With r2SCAN meta-GGA, we obtain for the (110) surface of RuNbO4 (I41md) (ending in 2 O over RuNb) a moment within spheres of topmost atoms (Ru) of 0.70 μB.
With r2SCAN meta-GGA, we obtain for the double perovskite Sr$_{2}$DyRuO$_{6}$(10$\bar{1}$) surface (top layer O, then O and O) (remark: 4f moments left out) a moment within spheres of topmost atoms (Ru) of 1.37 μB.
Calculations on the Fe$_{7}$SnN$_{2}$(101) surface (P4/mmm) (top layer a half layer of FeSn, then Fe$_{2}$N) with r2SCAN meta-GGA yield a moment within spheres of topmost atoms (Fe) of 2.87 μB.
With r2SCAN meta-GGA, we obtain for the Sr$_{2}$MnNbO$_{6}$(100) surface (I4/m) (top layer 2 O, then Sr$_{2}$MnNbO$_{2}$) a moment within spheres of topmost atoms (Mn) of 2.97 μB.
Calculations on the K2NiF4-type Ba$_{2}$RuO$_{4}$(101) surface (I4/mmm) (top layer a half layer of O, then Ba) with r2SCAN meta-GGA yield a moment within spheres of topmost atoms (Ru) of 1.44 μB.
With r2SCAN+U, we obtain for the (10-11) surface of 9R-BaMnO3 (R-3m) (ending in half a plane of BaO over Ba) a moment within spheres of topmost atoms (Mn) of 2.48 μB.